Calculated properties

At the SOGGA level, monoclinic Na4SiGeO6 (space group #8) (2/2 superlattice) shows a me* of 0.45 m0.
At the r2SCAN level, hexagonal Ti6NiAl2 (space group #189) shows an ε2^inter(3 eV) of 16 and an ε2^inter(5 eV) of 5.7.
At the r2SCAN level, rhombohedral Co2NiCu (space group #160) shows a cell volume per atom of 10.8 Å^3/atom.
At the r2SCAN level, MgSiF6 (space group R-3) shows a percentage of the positive CTE contribution offset by negative-Grüneisen modes at room temperature (r2SCAN) of 0.00 %, a direction-averaged CLTE at room temperature (full QHA with r2SCAN) of 27.3 ppm/°C, a maximum coefficient of linear thermal expansion in any direction at room temperature (r2SCAN) of 35.8 ppm/°C, a min. directional CLTE (r2SCAN, 300 K) of 2.4 ppm/°C and a lowest axial thermal expansivity at room temperature from DFT with the r2SCAN functional of 2.4 ppm/°C.
According to r2SCAN shifted to the HSE06 gap, monoclinic Na2TlPuO6 (space group #14) has a refractive index n (λ → ∞) of 2.20, an ε∞ of 4.86, an optical constant n at 589 nm of 2.34, a double refraction at long wavelengths of 0.094, a Δn at 589 nm of 0.097 and a photon energy at which the direct absorption coefficient reaches 1 μm⁻¹ of 3.00 eV.
At the SevenNet-l3i5 (machine-learned potential) level, hexagonal CrIr3 (space group #194) (+2.25% [0001] uniaxial strain) shows a cell volume per atom of 14.0 Å^3/atom.
According to r2SCAN+rVV10, monoclinic CuNb2S6 (space group #12) has a perceptual lightness L* of 68, a colour parameter a* of -1, a b* value of 6 and a CIELAB chroma C* of 6.
According to r2SCAN, a dilute Y impurity in monoclinic YZr15Si16 (space group #8) has an enthalpy of solution of the dopant of -1.35 eV, an enthalpy of solution of the dopant at saturation of 0.44 eV, a volume change per dopant atom of 6.7 Å3 and an Eb (solute–vacancy) of 0.09 eV.